According to r2SCAN+SOC, orthorhombic WO2Cl2 (Pmc21) has a spin-splitting energy ΔE (VB) of 0.00 meV, a conduction-band spin splitting Δc of 84 meV and a conduction band spin splitting parameter αc of 0.66 eV Å. According to r2SCAN meta-GGA, tetragonal Nb2NiZn (P4/mmm) has a R(450 nm) of 54 %, a R(550 nm) of 51 %, a R(633 nm) of 53 % and a R(650 nm) of 52 %. According to r2SCAN meta-GGA, tetragonal La2Cu7Al (P-4m2) has an ωp of 4.50 eV, a root mean square (RMS) electron velocity on the Fermi surface of 5.23 ×10⁵ m/s, a ρλ of 13.4 ×10⁻¹⁶ Ω m², an ωp,min of 3.18 eV, a largest principal plasma frequency of 5.04 eV and an electrical resistivity times electron mean free path (ρ·λ) for transport along the best axis of 10.6 ×10⁻¹⁶ Ω m². According to r2SCAN+rVV10, a cubic TiPtSn(110)/orthorhombic Na2PtO2(001) stack has a work per unit area to separate the interface into two free surfaces of 1.48 J/m², a minimum distance across the interface d_min of 1.97 Å and a dipole potential step across the interface of 3.07 eV. At the r2SCAN, at 300 K with vibrations level, Sc2BiTe (P63/mmc) shows an equilibrium volume at room temperature (r2SCAN + phonons) of 26.76 Å³/atom. At the r2SCAN meta-GGA level, Fe2Co (P4/mmm) shows an electronic DOS at the Fermi energy of 0.38 per eV per atom. At the r2SCAN meta-GGA level, C on O's site in monoclinic ZrO2 (P21/c) (remark: C_O(+6) may not be converged; the host may rearrange around C_O(+4)) shows a transition level ε(6+/4+) measured from the VBM of 1.60 eV. At the HSE06+SOC level, hexagonal ScAl3C3 (P63/mmc) shows an a-axis electrical conductivity per relaxation time σ/τ of the undoped material at 600 K of 0.0043 ×10¹⁸ per Ω m s, an a-axis electrical conductivity per relaxation time σ/τ of the undoped material at 900 K of 0.089 ×10¹⁸ per Ω m s, an intrinsic c-axis conductivity normalised by the relaxation time τ at 600 K of 0.0075 ×10¹⁸ per Ω m s and an intrinsic c-axis conductivity normalised by the relaxation time τ at 900 K of 0.14 ×10¹⁸ per Ω m s.